First-principles data

Compound  Space group  Theory  net moment m per formula unit [Bohr magnetons]
tetragonal Fe3Co  P42/mmc, No. 131  r²SCAN  9.82